DFT results

According to r2SCAN+rVV10, Rb6Pd3Br4Cl8 (Amm2) has a unit-cell volume of 1370 Å³ and a number of formula units Z of 2.